Computed values

With r2SCAN+rVV10, we obtain for rhombohedral Ba₅La₃S₈ in R3̄m, No. 166 a B_0 of 60 GPa.
Calculations on ZrTi2Sb3 in Pmc21 with DFT-r2SCAN yield a density of states at the Fermi energy of 0.39 per eV per atom.